Calculated properties

compound	space group	functional	result
CrO2	Pnma	r²SCAN	width of the hyperbolic range of photon energy 0.00 eV; chroma C* 14; lightness L* 40; redness a* 4; yellowness b* -13; share of sunlight that a flat surface absorbs 69 %
Ti2Nb5Mo4	C2/m, monoclinic	r²SCAN	width of the hyperbolic range of photon energy 0.00 eV; chroma C* 3; lightness L* 81.7; redness a* 0.00; yellowness b* 3; least plasma energy over polarisations 4.73 eV